Computed values

amorphous Si74N17H9 at 2.413 g/cm³ by r²SCAN+rVV10 (remark: a learned potential made the glass) → cell pressure 0.3 GPa